Computed values

crystal  space group  system  functional  result
Cs2SnS3  C2/m  at 300 K  r2SCAN+rVV10  cubic forces at classical thermal displacements percent of harmonic 22; four phonon percent of heat carrying phonons scattering 28; tunnelling percent of conductivity 25
BiLaO4  C2/c  -  DFT (PBEsol)  electron effective mass 0.37 electron masses
VMgRbCl6  C2  -  r2SCAN+U+rVV10  electrons per atom (filled shells, Rb 4p) 6.0; band centre from the valence band top (filled shells, Rb 4p) -9.25 eV; electrons per atom (filled shells, V 3d) 3.4; band centre from the valence band top (filled shells, V 3d) -1.79 eV; electrons per atom (filled shells, Cl 3p) 5.6; band centre from the valence band top (filled shells, Cl 3p) -2.30 eV
Rb2BiMoO8P(011) surface  Ibca  terminated by Rb over BiO  r2SCAN meta-GGA  tensile surface stress averaged over directions 0.2 N/m
TiSe2/ZrSe3 monolayer contact  -  -  r2SCAN+rVV10  unrelaxed work of separation 0.276 J/m²; spacing 3.426 Å; work function of the contact 5.527 eV; change of vacuum level on adding the sheet -0.174 eV
RuCoFe2P2  Pmc21  -  r2SCAN meta-GGA  density 8.18 g/cm³
InRhHfMg(001) surface  P4mm  terminated by Mg over Rh  r2SCAN meta-GGA  work function 3.1 eV
chalcopyrite In0.5Ga0.5P  -  Mg substitutional on Ga (Mg_Ga), in the growth that favours it most  r2SCAN with HSE06 band edges  formation energy with Fermi level at valence band top (charge +1) 2.09 eV; formation energy with Fermi level at valence band top (charge 0) 1.33 eV; formation energy with Fermi level at valence band top (charge -1) 1.37 eV
TaCs3O4  I-42m  -  rSCAN  formation energy -2.4 eV per atom
WCuNO6  P1  -  r2SCAN+rVV10  largest atomic moment 0.69 μB; magnetisation 0.00 T; lead of parallel spins over the best other order -5 meV per magnetic atom
ScSe5  Cmcm  -  DFT-LDA  density 5.07 g/cm³; energy above competing phases 88 meV/atom; states at Fermi level 0.24 per eV per atom
Zn2TcBr8  C2/m  -  HSE06 hybrid DFT  calculated band gap 2.0 eV